formula; symmetry; case; functional; remark; result
Sr4Pt2Bi5; P2/m; -; r2SCAN+rVV10; -; "Bader volume averaged over Sr sites 20.3 Å³; Bader volume averaged over Pt sites 30.6 Å³; Bader volume averaged over Bi sites 39.7 Å³"
Ga3SiCN3; Pmn2_1; -; HSE; -; "calculated smallest direct band-gap energy E_g,dir 3.47 eV; calculated band gap including spin-orbit coupling 3.47 eV"
Mg2C; Fm-3m; Al on Mg's site; r2SCAN with HSE06 band edges; -; "(0/+1) defect level above the top of the valence band 1.38 eV; (0/+1) defect level below the bottom of the conduction band 0.02 eV"
WTa3; Immm; -; AM05; -; calculated E_g 0.00 eV
K2TlAuCl6; P-1; -; r2SCAN+rVV10; -; electron effective mass 0.39 m_e
BeAg2TiSe4; I-42m; -; GGA-PBEsol; doubtful; "ε_∞ (isotropic average) 10.19; polarization-averaged long-wavelength refractive index 3.193"
C6H20CuMnO16; P-1; -; r2SCAN+U+rVV10; -; magnetic moment 0.09 μB/atom
La4PdSn8; Pmm2; -; r²SCAN; -; "44 component of the elastic stiffness tensor in Voigt notation 36.4 GPa; 55 component of the elastic stiffness tensor in Voigt notation 37.6 GPa; 66 component of the elastic stiffness tensor in Voigt notation 46.7 GPa"
Ba4NpN5; I4; -; r²SCAN; -; average volume per atom 20.4 A^3/atom
4H-SiC; P63mc; N on C's site next to a vacancy of C; HSE; -; "association energy (energy cost of separating the pair) for (N_{C}–Va_{C})^+3 from N_{C}^+1 + Va_{C}^+2 -0.87 eV; association energy (energy cost of separating the pair) for (N_{C}–Va_{C})^+2 from N_{C}^+1 + Va_{C}^+1 -0.34 eV; association energy (energy cost of separating the pair) for (N_{C}–Va_{C})^+1 from N_{C}^+1 + Va_{C}^0 0.15 eV; association energy (energy cost of separating the pair) for (N_{C}–Va_{C})^0 from N_{C}^+1 + Va_{C}^-1 1.13 eV; association energy (energy cost of separating the pair) for (N_{C}–Va_{C})^-1 from N_{C}^+1 + Va_{C}^-2 1.76 eV"
Sr2Cu16Zn; R3m; -; r²SCAN; -; density of states at the Fermi level 0.30 per eV per atom
Sc2MgIn5; Pbam; -; r²SCAN; -; "interband part of Im ε(ω) at a photon energy of 0.5 eV 29; interband part of Im ε(ω) at a photon energy of 0.75 eV 23; interband part of Im ε(ω) at a photon energy of 1 eV 27; interband part of Im ε(ω) at a photon energy of 1.25 eV 42; interband part of Im ε(ω) at a photon energy of 1.5 eV 46; interband part of Im ε(ω) at a photon energy of 2 eV 31"
Rb3VTe2S2; Fmm2; -; HSE; -; "calculated smallest direct band-gap energy E_g,dir 1.75 eV; calculated band gap including spin-orbit coupling 1.68 eV; calculated direct gap E_g,dir with spin-orbit coupling included 1.68 eV"
K2NiF4-type Ca2SiO4; I4/mmm; interstitial Ca; r2SCAN with HSE06 band edges; further charges may be stable; "ZPL (h⁺ capture at q = +1) 5.16 eV; average phonon energy ⟨ħω⟩ for hole trapping at a defect of charge +1 62 meV; peak photon energy emitted if hole capture by the +1 charge state is radiative 3.82 eV"
Sr2HoRuO6; P2_1/c; temperature: 600 K; r²SCAN; -; "lattice heat conductivity 1.8 W m⁻¹ K⁻¹; lattice thermal conductivity κ_pure of isotopically pure material 1.8 W m⁻¹ K⁻¹; phonon thermal conductivity for a grain size of 100 nm 1.6 W m⁻¹ K⁻¹; lattice thermal diffusivity α_L 0.64 mm²/s; isochoric volumetric heat capacity 2.88 MJ/(m³ K); mode-heat-capacity-weighted average anharmonic linewidth as a percentage of frequency 6.2"
CaZn2TeO6; R3; -; r²SCAN; -; "average phonon frequency of the Ca atoms 241 cm^-1; average phonon frequency of the Zn atoms 163 cm^-1; average phonon frequency of the Te atoms 256 cm^-1; average phonon frequency of the O atoms 444 cm^-1"